Computed values

| Crystal | Symmetry | Functional | Remark | Energy released in the reaction with solid sulfur [eV per S atom] |
|---|---|---|---|---|
| MgCuAs | P4/nmm | r2SCAN | the crystal is unstable | 2.16 |